First-principles data

crystal, symmetry, system, method, remark, net spin moment [μB/atom]
Co5IrGa6, Cmmm, -, r2SCAN meta-GGA, -, 0.0
TiHfCrO₆, P4₂nm, -, r²SCAN+U, -, 0.2
La7AuBr12, P-1, -, r²SCAN+rVV10, -, 0.0
RhCd₂O₄, Pbam, -, r2SCAN meta-GGA, -, 0.1
Al₅Ni₃Hf₂, Cmc2₁, -, r2SCAN meta-GGA, -, 0.0
AlVHf, Cmcm, -, r2SCAN meta-GGA, -, 0.0
W₉C, C2/m, -, r2SCAN meta-GGA, -, 0.0
ScRh4Si2, Pnma, -, r2SCAN meta-GGA, -, 0.0
gamma-AlTi, -, -, r²SCAN+rVV10, the magnetic order is undecided, 0.0
IrSn₇HfGa₁₅O₄₀, P1, -, r²SCANh, -, 0.0
Sr2CeTcO6, P21/c, -, r2SCAN meta-GGA, -, 0.0
CdHgMn2Te4, P3m1, -, TASK, not the ground state, 1.2
Mg₃Au₄Mn, I4/mmm, +1.5% biaxial strain in the (001) plane, DFT (PBEsol), -, 0.5
NbAgCs₂S₄, Fddd, -, HSEsol, -, 0.0
NiZrHfP, P2₁/m, -, r2SCAN meta-GGA, -, 0.0
ZnTe, Pnma, -, r2SCAN meta-GGA, -, 0.0
NbSm₃O₇, P2₁/c, -, r2SCAN meta-GGA, 4f moments left out, 0.0
TaZnN₂, R3̄m, -, r2SCAN meta-GGA, -, 0.0
Pt₂IrLa₈, C2/m, -, r2SCAN meta-GGA, -, 0.1
NbFeRbS₃, P2₁/m, -, r2SCAN meta-GGA, -, 0.0
CuNi₁₄Cr, P4/mmm, -, r2SCAN meta-GGA, -, 0.4
MnPdLaGe₂, I4̄m2, at 10 GPa, r2SCAN meta-GGA, -, 0.8
Fe3ReO8, C2, -, r2SCAN meta-GGA, -, 0.0
VLi₄Cl₆F, R3m, -, r²SCAN+U, -, 0.2